r2SCAN run on Chevrel-phase TlMo6Se8 finished: unit-cell volume (hexagonal axes, 45 atoms) = 1002 Å³
HSE06 run on TiRu intermetallic (space group Pnma, no. 62) finished: unit-cell volume (8 atoms) = 117.5 Å³, volume per atom = 14.69 Å³
PBEsol run on CrAlB3 (chromium aluminum boride) (space group Cm, no. 8) finished: unit-cell volume (Z = 2) = 89.46 Å³
MACE-MPA-0+D3(BJ) (machine-learned potential) run on Pb3SnTi2O9 (lead tin titanium oxide) (space group Cm, no. 8) finished: unit-cell volume = 392.4 Å³, number of formula units Z = 2
PET-MAD-S 1.6 (machine-learned potential) run on Zn3MoO6 (space group R3) finished: unit-cell volume (hexagonal axes, Z = 3) = 324.4 Å³
PBEsol run on MoSiC2 (space group P-4m2, no. 115) finished: unit-cell volume = 46.39 Å³, number of formula units Z = 1
r2SCAN+rVV10 run on LaPtAu intermetallic (space group Pmma, no. 51) finished: unit-cell volume (Z = 4) = 275.8 Å³
PBE run on B2 HfRu (space group Pm-3m) finished: unit-cell volume = 34.05 Å³, number of formula units Z = 1, volume per atom = 17.03 Å³
r2SCAN run on InCuGa2Te4 (indium copper gallium telluride) (space group I-42m, no. 121) finished: unit-cell volume (16 atoms) = 503.1 Å³
r2SCAN run on YLaNi4Ga2 (space group P-6m2) finished: unit-cell volume = 138.4 Å³, number of formula units Z = 1
PET-OMat-S (machine-learned potential) run on Mg3ZnSe4 (magnesium zinc selenide) (space group R-3m, no. 166) finished: unit-cell volume (hexagonal axes) = 493.2 Å³, number of formula units Z = 3
MACE-MPA-0 (machine-learned potential) run on CoInNi4 (space group Pm) finished: unit-cell volume (Z = 1) = 75.05 Å³
r2SCAN run on Ba3Y4O9 (barium yttrium oxide) (space group R-3c, no. 167) finished: unit-cell volume (hexagonal axes, Z = 6) = 1634 Å³
PBE run on MnCoPd3Fe3 intermetallic (space group P-4m2, no. 115) finished: unit-cell volume (Z = 1) = 108.6 Å³
HSE06 run on CoSn-type RhPb finished: unit-cell volume = 123.7 Å³, number of formula units Z = 3
PET-MAD-S 1.6 (machine-learned potential) run on Ta2NbVW2Mo2 (space group Cmcm, no. 63) finished: unit-cell volume = 522.3 Å³, number of atoms in the cell = 32, volume per atom = 16.32 Å³